Calculated properties

At the revTPSS level, omega-tantalum shows an electronic density of states near the Fermi level (within about 0.2 eV) of 1.028 states/eV per atom and an avg. Fermi velocity v$_F$ of 4.663 10⁵ m/s.
At the r²SCAN level, Zr$_3$W$_2$AlC$_2$ (space group P3m1, trigonal) shows an electronic density of states near the Fermi level (within about 0.2 eV) of 0.693 states/eV per atom.
According to r²SCAN, Mo$_3$Co$_3$Al$_2$ (space group R32, rhombohedral) has an electronic density of states near the Fermi level (within about 0.2 eV) of 0.850 states/eV per atom.
According to LDA+SOC, β′-AgMg has an electronic density of states near the Fermi level (within about 0.2 eV) of 0.287 states/eV per atom and an avg. Fermi velocity v$_F$ of 12.87 10⁵ m/s.